First-principles data

Task: estimate the r²SCAN result for H8 Mn1 Pu1 (P$\bar{4}$n2, No. 118).
Answer: energy above competing phases 78 meV/atom

Task: estimate the r²SCAN result for Be2 C7 Mo6 (R3m, No. 160).
Answer: energy above competing phases 8 meV/atom, cohesive energy 6.48 eV/atom and states at Fermi level 0.17 per eV per atom

Task: estimate the r2SCAN+rVV10 result for Ba1 Cu1 Se4 V1 (I$\bar{4}$, No. 82).
Answer: energy above competing phases -13 meV/atom

Task: estimate the r2SCAN+rVV10 result for Ag1 Rb2 S4 Ta1 (Fddd, No. 70).
Answer: energy above competing phases -10 meV/atom